Computed values

WMnCu6Se8 (P-4m2), neutral Se vacancy (next to 3 Cu and 1 Mn), relative to the pure elements, supercell of 32 atoms | r²SCAN+rVV10 (remark: doubtful: it includes the strain energy of another functional's geometry) | E_f 2.08 eV
Ni5Ge3 (C2/c), neutral Ni vacancy, 8f position, fractional coordinates 0.17, 0.41, 0.59, nickel-rich environment | r²SCAN | E_f 0.35 eV
AlCo2Mn (P4/mmm), neutral Co on the Al site, relative to the pure elements, supercell of 32 atoms | MACE-MPA-0 (machine-learned potential) | E_f 1.72 eV
Pd7Ge (Fm-3m), neutral Pd vacancy (next to 12 Pd), 32-atom cell, Pd-rich | PBEsol | E_f 1.46 eV